Simulation summary

Na2TiO3 (space group C2/m) was studied in r2SCAN+U, where its mass per unit volume equals 3.59 g cm⁻³ and its energy above the lowest-energy combination of other phases equals -21 meV/atom. When Na2TiO3 (phase not stated) is measured, the density is 3.19 g/cm³. Within VASP (PBEsol), MgTe alloyed with 15% ZnTe, co-doped with 10^16.12 cm⁻³ Ag and 10^16 cm⁻³ Cl and grown at 720 °C with an anion share of 1 is found to have a log10 dopant solubility [cm^-3] of 20.02 and a chemical potential excess over saturation of -0.158 eV. α-Ca was studied in DFT (PBEsol), where its lattice constant a equals 5.456 Å, its mass per unit volume equals 1.639 g cm⁻³, its mean nearest-neighbor separation equals 3.858 Å, its min. Ca–1NN distance equals 3.858 Å and its longest Ca–X distance (X = first-shell neighbor) equals 3.858 Å. Experiment gives it a = 5.56 Å (fcc, X-ray diffraction) and a density of 1550 kg/m³ (α fcc, 298 K). RbSc<sub>2</sub>Cl<sub>2</sub>F<sub>5</sub> (space group I4/mmm, tetragonal) was studied in r2SCAN+rVV10, where its shear modulus G equals 20 GPa and its E-modulus equals 49 GPa. Within r2SCAN+rVV10, MoSi2-type Ti2Pd (space group I4/mmm) is found to have a mass per unit volume of 7.09 g cm⁻³, an energy above the lowest-energy combination of other phases of -41 meV/atom, an energy of cohesion of 5.21 eV/atom and a D(E<sub>F</sub>) of 0.57 per eV per atom. GaAl<sub>2</sub>P<sub>2</sub>N (space group I-4m2, tetragonal) was studied in PET-OMat-S+D3(BJ) (machine-learned potential), where its V/N equals 16.2 Å³/atom. c-BN (biaxially strained by -3% in the (001) plane) was studied in GFN1-xTB (tight binding), where its wavenumber of the lowest-lying optical phonon at the Brillouin zone centre (negative if imaginary) equals 1045 1/cm. Within r2SCAN meta-GGA, rubidium bismuth indium fluoride (Rb<sub>2</sub>BiInF<sub>6</sub>) (space group C2/m, monoclinic) is found to have a mass per unit volume of 4.57 g cm⁻³ and an energy of cohesion of 3.78 eV/atom.